Simulation summary

According to TASK, AlTi2O4N [Cmcm] has a theoretical TASK band gap indirectness (E_dir − E_g) of 0.00 eV.